Calculated properties

Q: What does r2SCAN+rVV10, against HSE06's band edges give for the point defect In_Ge in germanium monoarsenide (C2/c)?
A: The In acceptor level above the valence band maximum is 0.17 eV and the depth of the deepest CTL from the closest band edge is 0.17 eV.